Computed values

- Bi4As2Se3S (Cm): BEEF-vdW unit-cell volume 589.7 Å³, number of formula units Z 2
- Sc2HfN3 (P-3m1): r²SCAN unit-cell volume 68.60 Å³, number of atoms in the cell 6, volume per atom 11.43 Å³
- CuPtF6 (P-1): GGA-PBEsol unit-cell volume (Z = 2) 196.8 Å³, volume per atom 12.30 Å³
- RbNaMgSb (P4/nmm): r²SCAN unit-cell volume 291.4 Å³, number of atoms in the cell 8, volume per atom 36.43 Å³
- Nb3AsI6 (P-6): r²SCAN+rVV10 unit-cell volume 343.2 Å³, number of atoms in the cell 10
- MgV3O7 (Pnma): r²SCAN+U unit-cell volume 526.7 Å³, number of atoms in the cell 44
- silver gallium ditelluride (I-42d): PET-MAD-S 1.6 (machine-learned potential) unit-cell volume 492.4 Å³, number of formula units Z 4
- Ru2Ge (Fm-3m): LDA unit-cell volume (12 atoms) 180.0 Å³
- β-SrCN2 (R-3m): r²SCAN+rVV10 unit-cell volume (hexagonal axes) 203.6 Å³, number of atoms in the cell 12, volume per atom 16.97 Å³
- Fe2F5 (C2/c): r²SCAN+U+rVV10 unit-cell volume (28 atoms) 348.9 Å³, volume per atom 12.46 Å³
- alpha-nickel monosulfide (P63/mmc): r²SCAN unit-cell volume (Z = 2) 56.36 Å³, volume per atom 14.09 Å³
- Sr2Ru4Si2AsP (Amm2): PET-OMat-S (machine-learned potential) unit-cell volume 373.8 Å³, number of atoms in the cell 20
- Ag3In2BiO6 (C2/m): r²SCAN unit-cell volume (Z = 2) 380.3 Å³
- Zr12ZnAl3 (P4/mmm): r²SCAN unit-cell volume 333.3 Å³, number of formula units Z 1
- NaTlCdSe2 (C2/m): PET-OMAD-S (machine-learned potential) unit-cell volume (Z = 4) 549.3 Å³
- Y2TiN3 (Cmmm): r²SCAN+SOC unit-cell volume (24 atoms) 312.0 Å³